DFT results

r2SCAN+U predicts that Li3Ni4O8 [#12] has an atomic volume of 8.8 Å³/atom.
r2SCAN+rVV10 predicts that Zr(SeO3)2 [#205] has an atomic volume of 17.5 Å³/atom.
DFT-r2SCAN predicts that Al4BAs3Sb2 [R3m] (at 1 GPa) has an atomic volume of 23.4 Å³/atom.
DFT-r2SCAN gives La3Ni2S6 [#139] an atomic volume of 22.0 Å³/atom.